Calculated properties

LaPt2Si2 (space group I4/mmm); r2SCAN; unit cell volume: 183.5 Å³; number of atoms in the cell: 10
CsDyS2 (space group P63/mmc); PET-OMat-S (machine-learned potential); unit cell volume: 234.5 Å³; number of atoms in the cell: 8; volume per atom: 29.32 Å³
Lu3H2O3F (space group P42mc); r2SCAN+rVV10; unit cell volume: 208.6 Å³; number of atoms in the cell: 18
NaCa3CeV3O13 (space group P-1); r2SCAN+U; unit cell volume: 568.3 Å³; number of atoms in the cell: 42; volume per atom: 13.53 Å³
ordered Mg0.5Cd0.5Se (space group R3m); MACE-MPA-0 (machine-learned potential); unit cell volume (hexagonal axes): 343.9 Å³; number of atoms in the cell: 12; volume per atom: 28.66 Å³
ilmenite-type ZnSnO3 (space group R-3); rigid-ion Morse (force field); unit cell volume (hexagonal axes): 336.6 Å³; number of atoms in the cell: 30
Th6Mn23-type Zr6Fe23; r2SCAN; unit cell volume: 1622 Å³; number of formula units Z: 4
CuNbTe2 (space group P21/m); r2SCAN+rVV10; unit cell volume (Z = 2): 178.2 Å³
LiFe2Si (space group Fm-3m); mBEEF; unit cell volume (Z = 4): 163.4 Å³
CaBi2Ta2O9 (space group Fmm2); r2SCAN; unit cell volume: 772.2 Å³; number of atoms in the cell: 56
LaPt2Sn2 (space group P4/nmm); r2SCAN; unit cell volume (Z = 2): 227.5 Å³
ZrV2C2 (space group R-3m); r2SCAN; unit cell volume (hexagonal axes, 15 atoms): 177.5 Å³